Simulation summary

Calculations on Tm3ScTe6 (C2/m) with r2SCAN, of the electrons alone, at long wavelengths yield a refractive index of 3.063 and a birefringence of 0.053. With r2SCAN, of the electrons alone, at long wavelengths, we obtain for SrBiO2Cl (Cmcm) a refractive index of 1.970 and a birefringence of 0.167. With r2SCAN, of the electrons alone, at long wavelengths, we obtain for Pr4Sc3Rh5O18 (P21) a refractive index of 2.813 and a birefringence of 0.281. Calculations on TlCuZrS3 (Cmcm) with r2SCAN, of the electrons alone, at long wavelengths yield a refractive index of 3.060 and a birefringence of 0.469. With r2SCAN, of the electrons alone, at long wavelengths, we obtain for calcium thioaluminate (I-4) a refractive index of 2.081 and a birefringence of 0.050. With PBEsol, of the electrons alone, at long wavelengths, we obtain for CaLu2O4 (Cmcm) a refractive index of 2.087 and a birefringence of 0.120. Calculations on Na4Sn3O8 (P4132) with r2SCAN, of the electrons alone, at long wavelengths yield a refractive index of 1.773 and a birefringence of 0.000. Calculations on Lu(BF4)F2 (Pbca) with r2SCAN, of the electrons alone, at long wavelengths yield a refractive index of 1.416 and a birefringence of 0.028. With r2SCAN, of the electrons alone, we obtain for IrSI (F-43m) a refractive index of 2.902 and a birefringence of 0.000. With r2SCAN, of the electrons alone, at long wavelengths, we obtain for scheelite-type lead tungstate a refractive index of 2.140 and a birefringence of 0.062. As measured, PbWO4 (I41/a) has a refractive index of 2.2 (at emission maximum, 420-425 nm) and a size of the birefringence of 0.08 (stolzite, at 589 nm). With r2SCAN, of the electrons alone, at long wavelengths, we obtain for Tl3ScF6 (R-3) a refractive index of 1.772 and a birefringence of 0.072. With r2SCAN, of the electrons alone, at long wavelengths, we obtain for Cs2HfO3 (Cmcm) a refractive index of 1.810 and a birefringence of 0.054. Calculations on trisodium phosphate (R3c) with r2SCAN, of the electrons alone, at long wavelengths yield a refractive index of 1.505 and a birefringence of 0.001. Measurements on Na3PO4 (P-421c) find a refractive index of 1.499 (at 589 nm, middle principal value). With r2SCAN, of the electrons alone, we obtain for Lu(OH)Cl2 (P21/m) a refractive index of 1.805 and a birefringence of 0.147. With r2SCAN, of the electrons alone, we obtain for KLiHfTe3 (Cmcm) a refractive index of 2.984 and a birefringence of 1.090. With r2SCAN, of the electrons alone, at long wavelengths, we obtain for CsSmHf2O6 (Pmc21) a refractive index of 2.102 and a birefringence of 0.016. With r2SCAN, of the electrons alone, at long wavelengths, we obtain for KCa4(BO3)3 (Ama2) a refractive index of 1.730 and a birefringence of 0.038. Calculations on lithium metaplumbate (C2/m) with r2SCAN, of the electrons alone yield a refractive index of 2.065 and a birefringence of 0.200. With r2SCAN, of the electrons alone, we obtain for Cu2CoRhO4 (C2/m) a refractive index of 3.208 and a birefringence of 0.305. With PBEsol, of the electrons alone, we obtain for Rb2AgRhI6 (P-3m1) a refractive index of 2.256 and a birefringence of 0.066. Calculations on TlCuHfS3 (Cmcm) with r2SCAN, of the electrons alone, at long wavelengths yield a refractive index of 2.960 and a birefringence of 0.382. With r2SCAN, of the electrons alone, at long wavelengths, we obtain for Sb2Se2S (P21/m) a refractive index of 3.327 and a birefringence of 0.894. With PBEsol, of the electrons alone, at long wavelengths, we obtain for Rb2LiAlF6 (Fm-3m) a refractive index of 1.489 and a birefringence of 0.000. Calculations on CsAl(SeO4)2 (P-3) with r2SCAN, of the electrons alone, at long wavelengths yield a refractive index of 1.615 and a birefringence of 0.022.